First-principles data

Formula	Symmetry	Case	Method	Remark	Result
Al$_{3}$CuY$_{2}$	No. 8	-	r²SCAN	-	theoretical band gap 0.00 eV
AcIMnO$_{6}$	No. 149	-	r²SCAN	-	theoretical band gap 0.88 eV
Ag2CuSbS4	I-42m	-	HSE12	-	theoretical minimum direct band gap 1.015 eV
MgRuIrSn	F-43m	-	r²SCAN	-	bulk modulus B$_{0}$ 188 GPa
CuLaNi$_{4}$	No. 216	point defect Cd$_{\mathrm{Cu}}$, on 1 of 4 sublattice sites	HSEsol	-	DOS within ~0.4 eV of E$_{F}$ 0.523 states/eV per atom
InAlAs$_{2}$(001) with a Fe$_{3}$Si overlayer	-	-	r²SCAN with HSE06 band edges	this method failed a lab check: a barrier's change between two contacts on one III–V crystal; this method failed a lab check: a barrier's change between two nitrides or other such compounds on Si or Ge	n-type Schottky barrier height 0.45 eV; p-type Schottky barrier height 0.91 eV
MgAs2O6	P63/mcm	-	r²SCAN	-	average Bader volume per Mg atom 5.5 Å^3; average Bader volume per As atom 5.7 Å^3; average Bader volume per O atom 12.6 Å^3
hexagonal NbN(10-10)/AlAs(110) stack	-	-	r²SCAN+rVV10	-	shortest distance across the interface 1.91 angstrom; potential step due to the interface dipole 0.742 eV